- GaLiSe2 (space group Pna21, no. 33): revPBE+D3 conventional cell volume 358.2 Å³, number of atoms in the cell 16